First-principles data

1. CuAu-type copper indium sulfide, copper-on-indium antisite defect (Cu_In), in the growth that favours it most: r²SCAN with HSE06 band edges (remark: further charges may be stable) defect formation energy ΔH_D,q (q = 0, E_F = E_V) 0.81 eV, defect formation energy ΔH_D,q (q = -2, E_F = E_V) 2.14 eV